First-principles data

1. niobium tin antimonide NbSnSb (#69): r2SCAN elastic constant (C11) 206 GPa, elastic constant (C12) 73.8 GPa, elastic constant (C13) 58.1 GPa, elastic constant (C22) 216 GPa, elastic constant (C23) 65.5 GPa, elastic constant (C33) 205 GPa
2. Ag2SnSiS4 (#31), p-type conduction: r2SCAN+SOC highest power factor over relaxation time (300 K) 23 ×10¹⁰ W/(m K² s), highest power factor over relaxation time (600 K) 44 ×10¹⁰ W/(m K² s), highest power factor over relaxation time (900 K) 56 ×10¹⁰ W/(m K² s)